Computed values

- beta-gallium oxide [C2/m, #12], Al–S defect pair (Al_Ga–S_O): r2SCAN meta-GGA (remark: Al_Ga–S_O(+6) can rearrange into a lower defect; Al_Ga–S_O(+6) may not be converged; the host may rearrange around Al_Ga–S_O(+6)) metastable trap level Et − Ev (6+/5+) -0.13 eV
- hexagonal lanthanum oxide, N–Sr defect pair (N_O–Sr_La): r2SCAN meta-GGA (remark: the host may rearrange around N_O–Sr_La(+1); the host may rearrange around N_O–Sr_La(0)) metastable trap level Et − Ev (1+/0) 1.59 eV
- sinoite (disilicon dinitride oxide), P–H defect pair (P_Si–H_i): r2SCAN meta-GGA (remark: some electrons of P_Si–H_i(-4) may be the host's own; P_Si–H_i(-4) may not be converged; the host may rearrange around P_Si–H_i(-4)) metastable trap level Et − Ev (3-/4-) 5.19 eV
- monoclinic HfO2 [P21/c], S on O's site next to interstitial H: r2SCAN meta-GGA (remark: a level of S_O–H_i may be missing) metastable trap level Et − Ev (4+/3+) -0.13 eV, metastable trap level Et − Ev (3+/2+) 1.40 eV, metastable trap level Et − Ev (2+/1+) 0.69 eV, metastable trap level Et − Ev (1+/0) 4.45 eV, metastable trap level Et − Ev (0/1-) 2.06 eV
- β-Si3N4 [P63/m], C on N's site next to C on Si's site: HSE06 hybrid DFT metastable trap level Et − Ev (1-/2-) 4.83 eV, metastable trap depth Ec − Et (1-/2-) 0.94 eV, metastable trap level Et − Ev (2-/3-) 4.59 eV, metastable trap depth Ec − Et (2-/3-) 1.18 eV
- hafnium silicate (HfSiO4) [I41/amd, #141], N–P defect pair (N_O–P_Si): HSE06 hybrid DFT metastable trap level Et − Ev (1-/2-) 5.30 eV, metastable trap depth Ec − Et (1-/2-) 1.94 eV
- 4H-SiC [P63mc], Si on C's site next to interstitial O: HSE06 hybrid DFT metastable trap level Et − Ev (3+/2+) 0.08 eV, metastable trap depth Ec − Et (3+/2+) 3.06 eV, metastable trap level Et − Ev (2+/1+) 1.64 eV, metastable trap depth Ec − Et (2+/1+) 1.50 eV, metastable trap level Et − Ev (1+/0) 1.10 eV, metastable trap depth Ec − Et (1+/0) 2.04 eV
- cubic indium oxide, Mg–Mg defect pair (Mg_In–Mg_In): HSE06 hybrid DFT metastable trap level Et − Ev (0/1-) 1.94 eV, metastable trap depth Ec − Et (0/1-) 0.66 eV, metastable trap level Et − Ev (1-/2-) 1.39 eV, metastable trap depth Ec − Et (1-/2-) 1.22 eV
- wurtzite gallium nitride [P63mc, #186], Sc–H defect pair (Sc_Ga–H_i): r2SCAN meta-GGA metastable trap level Et − Ev (0/1-) 1.10 eV
- alpha-Al2O3 [R-3c], Ga on Al's site next to interstitial O: HSE06 hybrid DFT (remark: some electrons of Ga_Al–O_i(-4) may be the host's own; Ga_Al–O_i(-4) may not be converged) metastable trap level Et − Ev (3-/4-) 7.09 eV, metastable trap depth Ec − Et (3-/4-) 1.02 eV
- cubic cadmium telluride, Ag–P defect pair (Ag_Cd–P_Te): r2SCAN meta-GGA (remark: the host may rearrange around Ag_Cd–P_Te(0); a lower state of Ag_Cd–P_Te(+1) may be missing) metastable trap level Et − Ev (1+/0) -0.20 eV
- zincblende indium phosphide [F-43m, #216], Cd–Cd defect pair (Cd_In–Cd_In): HSE06 hybrid DFT (remark: the host may rearrange around Cd_In–Cd_In(+1); the host may rearrange around Cd_In–Cd_In(0)) metastable trap level Et − Ev (1+/0) 0.07 eV, metastable trap depth Ec − Et (1+/0) 1.29 eV
- rutile germanium dioxide, Al–vacancy defect pair (Al_Ge–Vac_O): r2SCAN meta-GGA metastable trap level Et − Ev (1+/0) 2.08 eV, metastable trap level Et − Ev (0/1-) 1.82 eV
- ordered Hf0.5Zr0.5O2 [Pc, #7], Ta–vacancy defect pair (Ta_Hf–Vac_O), an ordered alloy: HSE06 hybrid DFT metastable trap level Et − Ev (3+/2+) 3.65 eV, metastable trap depth Ec − Et (3+/2+) 1.94 eV, metastable trap level Et − Ev (2+/1+) 3.46 eV, metastable trap depth Ec − Et (2+/1+) 2.12 eV, metastable trap level Et − Ev (3-/4-) 5.55 eV, metastable trap depth Ec − Et (3-/4-) 0.03 eV
- wurtzite AlN [P63mc], Ga on Al's site next to interstitial N: r2SCAN meta-GGA metastable trap level Et − Ev (2-/3-) 3.72 eV
- cubic Y2O3 [Ia-3], N on O's site: PBE0 metastable trap level Et − Ev (4+/3+) 1.73 eV, metastable trap level Et − Ev (3+/2+) 1.58 eV, metastable trap level Et − Ev (2+/1+) 2.45 eV, metastable trap level Et − Ev (1+/0) 1.86 eV
- anatase titanium dioxide [I41/amd, #141], Mg–N defect pair (Mg_Ti–N_O): HSE06 hybrid DFT metastable trap level Et − Ev (1+/0) 2.10 eV, metastable trap depth Ec − Et (1+/0) 1.54 eV, metastable trap level Et − Ev (0/1-) 2.86 eV, metastable trap depth Ec − Et (0/1-) 0.78 eV, metastable trap level Et − Ev (1-/2-) 2.34 eV, metastable trap depth Ec − Et (1-/2-) 1.30 eV
- zincblende gallium arsenide [F-43m, #216], As–H defect pair (As_Ga–H_i): HSE06 hybrid DFT metastable trap level Et − Ev (1+/0) 1.12 eV, metastable trap depth Ec − Et (1+/0) 0.23 eV, metastable trap level Et − Ev (0/1-) 1.10 eV, metastable trap depth Ec − Et (0/1-) 0.25 eV